With PBEsol+DMFT, we obtain for L10 TiIr an electronic specific heat coefficient of 5.514 mJ/(mol K²).

Calculations on Ba<sub>2</sub>RhO<sub>4</sub> [I4<sub>1</sub>/acd, No. 142] with r2SCAN yield a S<sub>vib</sub> at 50 K of 16.8 J/(mol K), a S<sub>vib</sub> at 100 K of 56.7 J/(mol K), a S<sub>vib</sub> at 200 K of 130.9 J/(mol K), a S<sub>vib</sub> at 298 K of 187.6 J/(mol K), a S<sub>vib</sub> at 600 K of 300.3 J/(mol K) and a S<sub>vib</sub> at 1000 K of 387.1 J/(mol K).

With a learned potential, harmonic, on a structure that the potential relaxed and DFT didn't, we obtain for copper(II) titanate (CuTiO3) [P-1, No. 2] an edge ratio ν<sub>high</sub>/ν<sub>low</sub> of the lowest-lying vibrational band gap predicted by an ML potential (1 for a gapless spectrum) of 1, a vibrational zero-point energy calculated with a machine learning force field of 70.5 meV atom⁻¹ and a vibrational entropy at 298 K from a machine-learning potential of 87.0 J/(mol K).

Calculations on La<sub>3</sub>Rh<sub>2</sub>Cu<sub>2</sub>Ge<sub>4</sub> [Immm, No. 71] with r2SCAN yield an energy above the convex hull of 2 meV atom⁻¹, a cohesive energy of 5.02 eV per atom, a density of states at the Fermi level of 0.54 per eV per atom, a γ<sub>bare</sub> of 14.1 mJ/(mol K²) and a volumetric mass density of 7.74 g cm⁻³.